Simulation summary

crystal & space group & functional & total magnetic moment [μB/formula unit] \\
\hline
La$_5$Pt$_2$O$_{12}$ & No. 12 & DFT (r2SCAN) & 1.00 \\
Mn2FeGaO6 & R3 & r²SCAN+U & 0.00 \\